formula & symmetry & case & functional & result \\
\hline
Li2Sn(BO3)2 & P-3 & - & r2SCAN+rVV10 & enthalpy of formation -2.35 eV atom⁻¹ \\
In2GaTeSe2 & Cm & sheet, 1 layer & r2SCAN+D3(BJ) & cleavage energy 0.26 J/m² \\
BaAu5Sn2 & Immm, #71 & - & r2SCAN meta-GGA & total magnetic moment per atom 0.00 μB/atom \\
Ti2Fe3As2 & R3m, #160 & - & DFT (PBEsol) & directional harmonic mean hole mass ⟨1/mh*⟩⁻¹ 0.622 m_0 \\
La2RhPd3Ge4 & P-4m2 & - & r2SCAN meta-GGA & width of the hyperbolic region 0.00 eV; average imaginary part of the interband relative permittivity (800–2500 nm) 34 \\
Ti6TaRu5 & Immm, #71 & - & r2SCAN meta-GGA & dNN(Ti–Ru) 2.64 Å; dNN(Ti–Ta) 2.71 Å \\
pinchite (Hg5O4Cl2) & - & - & r2SCAN meta-GGA & hole effective mass along the b axis 0.75 m_0; hole mass along the a-axis 1.8 m_0; hole eff. mass (c direction) 6.8 m_0 \\
PbH4O2Br2 & C2/m, #12 & - & DFT (PBEsol) & calculated lowest direct band-gap energy E_dir 3.687 eV \\
ThCr2Si2-type PuCo2Si2 (101) surface & - & top layer a half layer of Pu, then Co & r2SCAN meta-GGA & half the trace of the surface stress tensor (tensile positive) 0.4 N/m \\
Ba2PdPaO6 & P4/mmm, #123 & - & r2SCAN meta-GGA & daylight transmittance of a 10 nm film 88 %; width of the hyperbolic region 0.89 eV; average imaginary part of the interband relative permittivity (800–2500 nm) 3.4 \\
chromium(II) orthosilicate (Cr2SiO4) & Fddd, #70 & - & r2SCAN+U and HSE06 & vibrational frequency with the highest IR intensity 906 cm^-1; absolute infrared intensity of the most intense band 1026 km/mol; total infrared absorption intensity 4881 km/mol; maximum polar-mode LO frequency ωLO 1022 cm^-1 \\
RbTlS & C2/m & (110) surface, 8.4 Å film & DFT (PBEsol) & E_surf 0.21 J/m² \\